{"formula": "tetragonal intermetallic Co₄Al", "sg": "I4/m", "xc": "r2SCAN", "ε′(633 nm)": -7.8, "imaginary part of the dielectric function at 633 nm": 17}
{"formula": "cubic intermetallic CrNiRuGa", "sg": "F4̄3m", "xc": "r2SCAN", "ε′(633 nm)": 8.8, "imaginary part of the dielectric function at 633 nm": 24}
{"formula": "orthorhombic intermetallic CaMg₂Ir", "sg": "Pnma", "xc": "r2SCAN", "ε′(633 nm)": -4.8, "imaginary part of the dielectric function at 633 nm": 15}
{"formula": "orthorhombic potassium gallium arsenide K₃Ga₂As₂", "sg": "Immm", "xc": "r2SCAN+rVV10", "ε′(633 nm)": 8.4, "imaginary part of the dielectric function at 633 nm": 4.0}
{"formula": "triclinic intermetallic Ag₆Al₅", "sg": "P1", "xc": "r2SCAN", "ε′(633 nm)": -21, "imaginary part of the dielectric function at 633 nm": 19}
{"formula": "monoclinic Cu₃AsSe₂S₂", "sg": "C2", "xc": "r2SCAN", "ε′(633 nm)": 8.3, "imaginary part of the dielectric function at 633 nm": 6.7}
{"formula": "trigonal intermetallic La₉Co₂In₃", "sg": "P3̄m1", "xc": "r2SCAN", "ε′(633 nm)": -0.94, "imaginary part of the dielectric function at 633 nm": 20}
{"formula": "orthorhombic intermetallic Sr₄PdCu₃", "sg": "Pmm2", "xc": "r2SCAN", "ε′(633 nm)": -7.1, "imaginary part of the dielectric function at 633 nm": 12}
{"formula": "tetragonal intermetallic MgPt₂Au", "sg": "I4/mmm", "xc": "r2SCAN", "ε′(633 nm)": -7.2, "imaginary part of the dielectric function at 633 nm": 16}
{"formula": "cubic intermetallic TiVWCr", "sg": "F4̄3m", "xc": "r2SCAN", "ε′(633 nm)": 6.9, "imaginary part of the dielectric function at 633 nm": 23}
{"formula": "Ta2V3Sn", "sg": "P63/mmc", "xc": "r2SCAN", "ε′(633 nm)": -3.3, "imaginary part of the dielectric function at 633 nm": 25}
{"formula": "monoclinic intermetallic Sc₃HfZr", "sg": "C2/m", "xc": "r2SCAN", "ε′(633 nm)": -0.89, "imaginary part of the dielectric function at 633 nm": 21}
{"formula": "orthorhombic tantalum aluminum nitride Ta₃AlN", "sg": "Cmcm", "xc": "r2SCAN", "ε′(633 nm)": 1.9, "imaginary part of the dielectric function at 633 nm": 25}
{"formula": "Ba2MgAg2", "sg": "P4/mbm", "xc": "r2SCAN", "ε′(633 nm)": -8.8, "imaginary part of the dielectric function at 633 nm": 8.3}
{"formula": "SrY4Se5", "sg": "C2/m", "xc": "r2SCAN+rVV10", "ε′(633 nm)": -4.2, "imaginary part of the dielectric function at 633 nm": 2.6}
{"formula": "Ba2Zn4InAl3", "sg": "P-4m2", "xc": "r2SCAN", "ε′(633 nm)": -2.5, "imaginary part of the dielectric function at 633 nm": 20}